Compound, Symmetry, Theory, Result
TiAgAl2, P3m1, EAM (force field), unit-cell volume 69.36 Å³; number of atoms in the cell 4
ZrWMo, Imma, PBEsol, unit cell volume 215.9 Å³; number of atoms in the cell 12